We ran optB88-vdW on MgCu2-type CeAl2 and found that its enthalpy of formation is -0.47 eV per atom. As measured, it has a formation enthalpy of -39 kcal/mol (298 K).
We ran PBEsol on Sr2Mn4SnSi3 (Amm2) and found that its enthalpy of formation is -0.27 eV per atom.
We ran r²SCAN on NaPaN2 (R-3m) and found that its enthalpy of formation is -1.44 eV per atom.
When Na4CuAuP2 (C2/m) is calculated with r²SCAN, the enthalpy of formation is -0.53 eV per atom.
We ran r²SCAN on NbMnRuSi (F-43m) and found that its enthalpy of formation is -0.43 eV per atom.
We ran SevenNet-l3i5 (machine-learned potential) on CsMg2Cd2As3 (Pmmm) and found that its enthalpy of formation is -0.45 eV per atom.
When LaTh3N4 (Cmmm) is calculated with r²SCAN, the enthalpy of formation is -1.71 eV per atom.
We ran r²SCAN+rVV10 on C8H9N3O2S2 (P-1) and found that its enthalpy of formation is -0.15 eV per atom.
When Cu3AgZn2Si2S8 (C2) is calculated with MS-PBEl (remark: doubtful: it includes the strain energy of another functional's geometry), the enthalpy of formation is -0.44 eV per atom.
When gamma-ZrNiH3 is calculated with r²SCAN, the enthalpy of formation is -0.48 eV per atom.
When ScWMoB6 (Pbam) is calculated with r²SCAN, the enthalpy of formation is -0.53 eV per atom.
We ran r²SCAN+rVV10 on ordered InSb0.5P0.5 (I-42d) and found that its enthalpy of formation is -0.26 eV per atom.
When Ti3Mo2Rh (P4/mmm) is calculated with r²SCAN, the enthalpy of formation is -0.37 eV per atom.
We ran r²SCAN+rVV10 on Cs3Mg2Br5Cl2 (I4/mmm) and found that its enthalpy of formation is -2.02 eV per atom.
When Cs2U3(HPO3)4(PO4)2 (C2/m) is calculated with r²SCAN+U, the enthalpy of formation is -2.55 eV per atom.
We ran r²SCAN on ScRu2Be2 (P4/mbm) and found that its enthalpy of formation is -0.48 eV per atom.